Calculated properties

Calculations on I-42d CdSnP2(110) covered by Pm-3m BaMoO3(110) with r2SCAN+rVV10 yield a shortest distance across the interface of 2.08 Å and an interface dipole (ID) of -0.95 eV. Calculations on I4_1/amd ScPO4(100) covered by P6_3/mmc Cr2AlC(10-10) with r2SCAN+rVV10 yield a shortest distance across the interface of 2.06 Å and an interface dipole (ID) of 0.20 eV. Calculations on R-3m KLaS2(10-14) covered by Pm-3m RuAl(110) with r2SCAN+rVV10 yield a shortest distance across the interface of 2.41 Å and an interface dipole (ID) of 1.81 eV. Calculations on Pbam Bi2Al4O9(100) covered by P4/mmm MnGa(001) with r2SCAN+rVV10 yield a shortest distance across the interface of 1.89 Å. Calculations on I-4 BAsO4(100) covered by Cmcm TiSi2(001) with r2SCAN+rVV10 yield a shortest distance across the interface of 1.66 Å and an interface dipole (ID) of -0.983 eV. With r2SCAN+rVV10, we obtain for F-43m YNiBi(110) covered by Im-3 CoSb3(110) a shortest distance across the interface of 2.53 Å. With r2SCAN+rVV10, we obtain for P31c Si3N4(10-10) covered by C2/m TaAs2(100) a shortest distance across the interface of 1.83 Å and an interface dipole (ID) of -1.44 eV. With r2SCAN+rVV10, we obtain for Pnma Tl2BeF4(001) covered by I4_1/amd YSi2(101) a shortest distance across the interface of 2.22 Å and an interface dipole (ID) of -0.0103 eV.